{"formula": "Ba₆Ca₇H₂₆", "sg": "C2/m", "xc": "r²SCAN", "net magnetic moment [μB per formula unit]": 0.00}